Simulation summary

formula & symmetry & functional & remark & result \\
\hline
TiBiFe2O6 & R3 & PBE & - & volume of the conventional unit cell (hexagonal axes, 30 atoms) 353.7 Å³; volume per atom 11.79 Å³ \\
Cu3Au-type MnNi$_3$ & - & SevenNet-l3i5 (machine-learned potential) & - & cell volume (Z = 1) 45.16 Å³ \\
Ca$_2$GeS$_4$ & Fddd & HSE06 & - & cell volume V (56 atoms) 1405 Å³ \\
CaPt2In7 & I4/mmm & r²SCAN & - & unit cell volume (Z = 2) 474.2 Å³; volume per atom 23.71 Å³ \\
HfSnS$_2$Se$_2$ & Cm & HSE06+D3(BJ) & - & volume of the unit cell (12 atoms) 278.0 Å³; volume per atom 23.17 Å³ \\
AuBi$_2$ & P$\bar{3}$m1 & r2SCAN+rVV10 & - & cell volume (3 atoms) 83.49 Å³ \\
GaAlNAs & P-4m2 & LDA & - & unit-cell volume 125.2 Å³; number of atoms in the cell 8; volume per atom 15.65 Å³ \\
La3InB & Pm-3m & r²SCAN & - & volume of the conventional unit cell (Z = 1) 152.9 Å³ \\
HgZn$_2$S$_3$ & R3m & PBEsol & - & unit cell volume (hexagonal axes) 381.2 Å³; number of atoms in the cell 18 \\
PoSe3 & Im-3m & PET-MAD-S 1.6 (machine-learned potential) & - & unit-cell volume (8 atoms) 207.9 Å³ \\
Ta$_2$WSn & Ama2 & WC & - & volume of the conventional unit cell (16 atoms) 281.8 Å³; volume per atom 17.61 Å³ \\
Se (selenium) & P2$_1$ & LDA & doubtful & cell volume 96.75 Å³; number of atoms in the cell 4 \\
Ag$_2$BiSbTe$_4$ & I$\bar{4}$m2 & r2SCAN+rVV10 & - & volume of the conventional unit cell 456.0 Å³; number of formula units Z 2 \\
MgHfIr2 & Fm-3m & AM05 & - & conventional cell volume 250.9 Å³; number of formula units Z 4; volume per atom 15.68 Å³ \\
Ga$_4$Al$_2$AsSb$_5$ & Cm & r²SCAN & - & cell volume (24 atoms) 673.4 Å³ \\
HfSi$_3$O$_8$ & R3m & LDA & - & cell volume (hexagonal axes, Z = 3) 701.8 Å³ \\
Mg$_2$Ir$_2$Ga$_3$ & C2/m & r²SCAN & - & volume of the conventional unit cell 235.9 Å³; number of atoms in the cell 14 \\
V$_4$CuAgGa$_2$ & Pm & r2SCAN+D3(BJ) & - & cell volume V 109.3 Å³; number of formula units Z 1 \\
Ca$_2$Bi$_2$Se$_5$ & P$\bar{3}$m1 & HSE06+D3 & - & unit cell volume 237.1 Å³; number of formula units Z 1; volume per atom 26.34 Å³ \\
anti-bixbyite magnesium nitride & - & r²SCAN & - & volume of the conventional unit cell 980.0 Å³; number of formula units Z 16 \\
cubic BaMoO$_3$ & - & PET-MAD-S 1.6 (machine-learned potential) & - & unit cell volume (Z = 1) 65.94 Å³ \\
LiCo$_2$Ge & Fm$\bar{3}$m & HSE06 & - & unit cell volume (16 atoms) 167.6 Å³ \\
LiSrMnF$_6$ & Cc & PBE+U & - & cell volume 510.5 Å³; number of atoms in the cell 36; volume per atom 14.18 Å³ \\
NdPt2 & Fd-3m & RPBE & - & cell volume V 485.8 Å³; number of formula units Z 8 \\
SrAgLaIn & P4mm & optB88-vdW & - & cell volume V 120.3 Å³; number of formula units Z 1 \\
Hf$_3$TiP$_4$ & P3m1 & MACE-MPA-0 (machine-learned potential) & - & conventional cell volume 138.1 Å³; number of formula units Z 1 \\
HgInSbS & Cm & PBEsol & - & cell volume (8 atoms) 241.7 Å³ \\
Ca2Cu3AlGe4 & P-4m2 & r²SCAN & - & cell volume 176.7 Å³; number of formula units Z 1 \\
Rb$_2$CdZnSb$_2$ & P$\bar{6}$m2 & r²SCAN & - & unit cell volume 214.7 Å³; number of formula units Z 1; volume per atom 35.78 Å³ \\
YTlS$_2$ & R$\bar{3}$m & PBEsol & - & cell volume V (hexagonal axes, 12 atoms) 300.5 Å³ \\
TiSHCl & R3m & r2SCAN+D3(BJ) & - & conventional cell volume (hexagonal axes) 174.6 Å³; number of formula units Z 3 \\
HfFe2Sn3 & Cmmm & PET-OMat-S (machine-learned potential) & - & unit cell volume (12 atoms) 241.3 Å³; volume per atom 20.11 Å³ \\